Simulation summary

Bi3SbS6 in P21/m
functional: r²SCAN+rVV10 and r²SCAN
electron Frohlich coupling: 0.950
electron polaron binding: 24 meV
electron polaron mass: 0.33 m_e
hole Frohlich coupling: 1.86
hole polaron binding: 47 meV
hole polaron mass: 1.5 m_e

triclinic Ag$_{2}$CuPO$_{4}$ in P1
functional: DFT-r2SCAN
electron Frohlich coupling: 2.54
electron polaron binding: 88 meV
electron polaron mass: 1.7 m_e
hole Frohlich coupling: 4.25
hole polaron binding: 152 meV
hole polaron mass: 9.2 m_e

BaTe in Pm-3m
functional: r²SCAN+rVV10 and r²SCAN
electron Frohlich coupling: 1.67
electron polaron binding: 28 meV
electron polaron mass: 0.48 m_e
hole Frohlich coupling: 1.68
hole polaron binding: 28 meV
hole polaron mass: 0.45 m_e

MgPtO3 in R3c
functional: DFT-r2SCAN
electron Frohlich coupling: 0.669
electron polaron binding: 50 meV
electron polaron mass: 1.9 m_e
hole Frohlich coupling: 0.717
hole polaron binding: 53 meV

hilgardite-1A (Ca$_{2}$B$_{5}$O$_{9}$Cl·H$_{2}$O)
functional: DFT-r2SCAN
electron Frohlich coupling: 3.04
electron polaron binding: 195 meV
electron polaron mass: 1.1 m_e
mean longitudinal polar phonon: 61 meV

Sn3F8 in P21/c
functional: r²SCAN+rVV10 and r²SCAN
electron Frohlich coupling: 4.55
electron polaron binding: 184 meV
electron polaron mass: 2.5 m_e
hole Frohlich coupling: 8.80
mean longitudinal polar phonon: 38 meV

cubic ordered Ga$_{0.875}$Al$_{0.125}$Sb in F$\bar{4}$3m
functional: r²SCAN+rVV10 and r²SCAN
electron Frohlich coupling: 0.021
electron polaron binding: 0.62 meV
electron polaron mass: 0.037 m_e
hole Frohlich coupling: 0.058
hole polaron binding: 1.7 meV
hole polaron mass: 0.31 m_e

alunite (KAl$_{3}$(SO$_{4}$)$_{2}$(OH)$_{6}$)
functional: DFT-r2SCAN
electron Frohlich coupling: 2.12
electron polaron binding: 177 meV
electron polaron mass: 0.76 m_e
hole Frohlich coupling: 4.79
hole polaron binding: 421 meV
mean longitudinal polar phonon: 81 meV

triclinic ZrTi$_{2}$O$_{6}$ in P1
functional: DFT-r2SCAN
electron Frohlich coupling: 6.73
hole Frohlich coupling: 3.69
hole polaron binding: 330 meV
mean longitudinal polar phonon: 85 meV

tetragonal Y$_{2}$VO$_{4}$(PO$_{4}$) in I$\bar{4}$m2
functional: DFT-r2SCAN
electron Frohlich coupling: 3.74
electron polaron binding: 266 meV
electron polaron mass: 4.5 m_e
hole Frohlich coupling: 6.06
mean longitudinal polar phonon: 67 meV

As2Te2O9 in Cc
functional: DFT-r2SCAN
electron Frohlich coupling: 2.85
electron polaron binding: 182 meV
electron polaron mass: 1.7 m_e
hole Frohlich coupling: 4.84
hole polaron binding: 322 meV
hole polaron mass: 10 m_e

Be2SnGeP4 in I-4
functional: DFT-r2SCAN
electron Frohlich coupling: 0.164
electron polaron binding: 7.2 meV
electron polaron mass: 0.37 m_e
hole Frohlich coupling: 0.156
hole polaron binding: 6.9 meV
hole polaron mass: 0.32 m_e

In2SiS3 in P-1
functional: r²SCAN+rVV10 and r²SCAN
electron Frohlich coupling: 1.73
electron polaron binding: 33 meV
electron polaron mass: 0.65 m_e
hole Frohlich coupling: 1.77
hole polaron binding: 34 meV
hole polaron mass: 0.74 m_e

orthorhombic Ca$_{3}$GeSe$_{4}$ in Pmm2
functional: r²SCAN+rVV10 and r²SCAN
electron Frohlich coupling: 1.66
electron polaron binding: 37 meV
hole Frohlich coupling: 2.83
hole polaron binding: 65 meV
mean longitudinal polar phonon: 22 meV

KLaO2 in R-3m
functional: DFT-r2SCAN
electron Frohlich coupling: 3.32
electron polaron binding: 200 meV
electron polaron mass: 1.8 m_e
mean longitudinal polar phonon: 57 meV

orthorhombic cesium tetrafluoroborate (CsBF$_{4}$) in Pnma
functional: DFT-r2SCAN
electron Frohlich coupling: 6.37
mean longitudinal polar phonon: 24 meV

rhombohedral SbSiSe$_{3}$ in R$\bar{3}$
functional: r²SCAN+rVV10 and r²SCAN
electron Frohlich coupling: 0.590
electron polaron binding: 12 meV
electron polaron mass: 0.20 m_e
hole Frohlich coupling: 1.32
hole polaron binding: 29 meV
hole polaron mass: 0.94 m_e

CaIn2Se4 in Cccm
functional: r²SCAN+rVV10 and r²SCAN
electron Frohlich coupling: 1.39
electron polaron binding: 35 meV
electron polaron mass: 0.57 m_e
hole Frohlich coupling: 1.42
hole polaron binding: 35 meV
hole polaron mass: 0.78 m_e

3R-WSe2 in R3m
functional: r²SCAN+rVV10 and r²SCAN
electron Frohlich coupling: 0.013
electron polaron binding: 0.42 meV
electron polaron mass: 0.53 m_e
hole Frohlich coupling: 0.017
hole polaron binding: 0.53 meV
hole polaron mass: 0.84 m_e

triclinic Bi$_{2}$AlSe$_{2}$BrCl$_{4}$ in P$\bar{1}$
functional: r²SCAN+rVV10 and r²SCAN
electron Frohlich coupling: 1.96
electron polaron binding: 38 meV
electron polaron mass: 0.43 m_e
hole Frohlich coupling: 3.73
hole polaron binding: 75 meV
hole polaron mass: 3.3 m_e

orthorhombic cesium perchlorate
functional: DFT-r2SCAN
electron Frohlich coupling: 5.84
mean longitudinal polar phonon: 20 meV

hexagonal strontium aluminate (SrAl$_{2}$O$_{4}$) in P6$_{3}$
functional: DFT-r2SCAN
electron Frohlich coupling: 3.23
electron polaron binding: 157 meV
electron polaron mass: 0.86 m_e
hole Frohlich coupling: 9.41
mean longitudinal polar phonon: 46 meV

monoclinic Rb$_{2}$CdP$_{2}$O$_{7}$ in P2$_{1}$/c
functional: DFT-r2SCAN
electron Frohlich coupling: 3.91
electron polaron binding: 152 meV
electron polaron mass: 1.4 m_e
mean longitudinal polar phonon: 37 meV

monoclinic Ba$_{2}$Cu$_{2}$ThSe$_{5}$ in C2/m
functional: r²SCAN+rVV10 and r²SCAN
electron Frohlich coupling: 1.34
electron polaron binding: 28 meV
electron polaron mass: 0.66 m_e
hole Frohlich coupling: 1.66
hole polaron binding: 34 meV
hole polaron mass: 1.0 m_e

tetragonal SrSnN$_{2}$ in I$\bar{4}$2d
functional: DFT-r2SCAN
electron Frohlich coupling: 0.859
electron polaron binding: 47 meV
electron polaron mass: 0.30 m_e
hole Frohlich coupling: 1.77
hole polaron binding: 100 meV
hole polaron mass: 1.6 m_e

zinc-blende boron arsenide
functional: DFT-r2SCAN
electron Frohlich coupling: 0.004
electron polaron binding: 0.38 meV
electron polaron mass: 0.29 m_e
hole Frohlich coupling: 0.004
hole polaron binding: 0.39 meV
hole polaron mass: 0.31 m_e

Sr4OCl6 in P63mc
functional: r²SCAN+rVV10 and r²SCAN
electron Frohlich coupling: 2.73
electron polaron binding: 91 meV
electron polaron mass: 0.69 m_e
mean longitudinal polar phonon: 32 meV

MgBe2Te3 in Cc
functional: r²SCAN+rVV10 and r²SCAN
electron Frohlich coupling: 0.401
electron polaron binding: 19 meV
electron polaron mass: 0.39 m_e
hole Frohlich coupling: 0.506
hole polaron binding: 24 meV
mean longitudinal polar phonon: 47 meV

orthorhombic KLi$_{2}$As in Pmmn
functional: DFT-r2SCAN
electron Frohlich coupling: 1.19
electron polaron binding: 27 meV
electron polaron mass: 0.33 m_e
hole Frohlich coupling: 2.01
hole polaron binding: 45 meV
hole polaron mass: 0.93 m_e

tetragonal K$_{2}$SrP$_{4}$O$_{12}$ in I$\bar{4}$
functional: DFT-r2SCAN
electron Frohlich coupling: 3.58
electron polaron binding: 169 meV
electron polaron mass: 1.2 m_e
hole Frohlich coupling: 18.0
mean longitudinal polar phonon: 45 meV

monoclinic Na$_{2}$BaSi$_{2}$O$_{6}$ in P2$_{1}$
functional: DFT-r2SCAN
electron Frohlich coupling: 3.21
electron polaron binding: 158 meV
electron polaron mass: 0.91 m_e
mean longitudinal polar phonon: 47 meV

rhombohedral ordered Mg$_{0.5}$Cd$_{0.5}$S in R3m
functional: DFT-r2SCAN
electron Frohlich coupling: 0.741
electron polaron binding: 32 meV
electron polaron mass: 0.25 m_e
hole Frohlich coupling: 1.57
hole polaron binding: 68 meV
hole polaron mass: 1.3 m_e